Calculated properties

luzonite-type InGa₃P₄ / RPBE / unit cell volume 184.5 Å³ / number of formula units Z 1 / volume per atom 23.07 Å³
Ni3S [C2/m] / MACE-MPA-0 (machine-learned potential) / unit cell volume (16 atoms) 192.2 Å³
orthorhombic magnesium metaborate [Pbcn, #60] / r²SCAN / unit cell volume (Z = 4) 271.9 Å³ / volume per atom 9.710 Å³
tetragonal RuRh₂Al₃ [P4/mmm, #123] / optPBE-vdW / unit cell volume 81.53 Å³ / number of formula units Z 1
tetragonal Ta₂P [I4/mcm, #140] / PET-MAD-S 1.6 (machine-learned potential) / unit cell volume 183.2 Å³ / number of formula units Z 4
tetragonal Li₂PbMgO₄ [I-4m2, #119] / r²SCAN / unit cell volume 166.6 Å³ / number of atoms in the cell 16
tetragonal YTa₅Ru₄ [P4/mmm, #123] / GGA-PBEsol / unit cell volume (Z = 1) 167.6 Å³
titanium(IV) oxide-II [Pbcn, #60] / Buckingham (force field) / unit cell volume (Z = 4) 120.1 Å³ / volume per atom 10.00 Å³
D022 tantalum trialuminide / vdW-DF-C09 / unit cell volume 126.1 Å³ / number of formula units Z 2
TiVSi4 [Amm2] / GGA-PBE / unit cell volume (12 atoms) 164.6 Å³ / volume per atom 13.71 Å³
orthorhombic TBCCO-2201 [Cmce, #64] / PBE+D3 / unit cell volume (Z = 4) 731.0 Å³
tetragonal PdTiGe [P4/nmm, #129] / SCAN / unit cell volume (Z = 2) 94.28 Å³
hexagonal La₃CoAl₃Si₂ [P-62m, #189] / r²SCAN / unit cell volume 195.8 Å³ / number of atoms in the cell 9
KYS2 [R-3m] / r2SCAN+rVV10 / unit cell volume (hexagonal axes) 305.9 Å³ / number of formula units Z 3
CuAl4 [C2/m] / r²SCAN / unit cell volume (10 atoms) 149.1 Å³
double perovskite Ca₂CoTeO₆ / r2SCAN+rVV10 / unit cell volume (Z = 2) 232.4 Å³